Computed values

Calculations on Y$_3$Ni$_4$Ga$_4$ (No. 71) with r²SCAN yield a magnetic moment of 0.04 μ_B/atom. With r²SCAN+U+rVV10, we obtain for roubaultite (Cu$_2$U$_3$O$_8$(CO$_3$)$_2$(OH)$_2$·4H$_2$O) a magnetic moment of 0.05 μ_B/atom. Calculations on HfCrCN (No. 156) with vdW-DF-C09 (remark: not the ground state) yield a magnetic moment of 0.27 μ_B/atom. With r²SCAN, we obtain for pyrochlore yttrium zirconate a magnetic moment of 0.00 μ_B/atom. With r²SCAN, we obtain for MgAu3 (Pm-3m) a magnetic moment of 0.00 μ_B/atom. Calculations on La$_3$SnAs (No. 62) with r²SCAN+rVV10 yield a magnetic moment of 0.18 μ_B/atom. Calculations on alpha-dicobalt silicide with OFR2 yield a magnetic moment of 0.32 μ_B/atom. With HSE, we obtain for HgTeO$_4$ (No. 15) a magnetic moment of 0.00 μ_B/atom. With HSE, we obtain for Gd$_6$CoTe$_2$ (No. 189) (-3% [0001] uniaxial strain, lateral dimensions fixed) (remark: doubtful) a magnetic moment of 5.16 μ_B/atom. Calculations on Pt$_2$InP (No. 115) with r²SCAN+rVV10 yield a magnetic moment of 0.00 μ_B/atom. With revPBE, we obtain for Rh$_2$VSn (No. 139) (remark: in its own antiferromagnetic order) a magnetic moment of 0.00 μ_B/atom. With r²SCAN+U, we obtain for Lu$_2$NiO$_5$ (No. 55) a magnetic moment of 0.00 μ_B/atom. Calculations on CaCoCu2O4 (P4/mmm, #123) with GGA-PBEsol yield a magnetic moment of 0.19 μ_B/atom. Calculations on spinel MgV$_2$O$_4$ (ε_[001] = +1.6%, uniaxial) with MS-B86bl (remark: not the ground state) yield a magnetic moment of 0.57 μ_B/atom. With r²SCAN, we obtain for CuGaO$_3$ (No. 161) a magnetic moment of 0.00 μ_B/atom. Calculations on Cs$_2$CdZn$_3$F$_{12}$ (No. 166) with r²SCAN yield a magnetic moment of 0.11 μ_B/atom. With HSE, we obtain for HfSnO$_3$ (No. 148) a magnetic moment of 0.00 μ_B/atom. Calculations on HfMnRu$_2$ (No. 123) (using the NbMnRu$_2$ cell parameters) with r²SCAN yield a magnetic moment of 0.85 μ_B/atom. With r²SCAN, we obtain for Co13Ni2 (P-1) a magnetic moment of 1.77 μ_B/atom. With optB86b-vdW, we obtain for dicalcium cuprate (No. 71) (remark: in its own antiferromagnetic order) a magnetic moment of 0.00 μ_B/atom. Calculations on Rh$_2$CdGe (No. 225) with r²SCAN yield a magnetic moment of 0.00 μ_B/atom. With r²SCAN, we obtain for La$_3$Cu$_2$In$_3$ (No. 189) a magnetic moment of 0.00 μ_B/atom. Calculations on TaCo2Ni (I-4m2) (+4.5% shear strain between [100] and [001]) with HISS yield a magnetic moment of 0.68 μ_B/atom. Calculations on V$_3$Rh$_2$Ir (No. 65) with r²SCAN yield a magnetic moment of 0.00 μ_B/atom. Calculations on Sc6WN8 (R3m) with r²SCAN yield a magnetic moment of 0.00 μ_B/atom. With r²SCAN, we obtain for LaCoN (No. 131) a magnetic moment of 0.00 μ_B/atom. Calculations on ordered Hf$_{0.25}$Zr$_{0.75}$N (No. 166) with r²SCAN yield a magnetic moment of 0.00 μ_B/atom. With r²SCAN, we obtain for Hg$_2$Ga$_2$S$_5$ (No. 5) a magnetic moment of 0.00 μ_B/atom. Calculations on Sr7Cu24PtO32 (Cmm2) with r²SCAN+U yield a magnetic moment of 0.00 μ_B/atom. With WC, we obtain for TiTaCoAl5 (P4/mmm) (remark: not the ground state) a magnetic moment of 0.26 μ_B/atom. With GGA-PBEsol, we obtain for magnesium metasilicate (No. 12) a magnetic moment of 0.00 μ_B/atom. With AM05, we obtain for Hf2MnVPt4 (Cmmm, #65) a magnetic moment of 0.64 μ_B/atom.